Computed values

formula	theory	cohesive energy [eV per atom]
scheelite-type potassium periodate	r²SCAN	3.00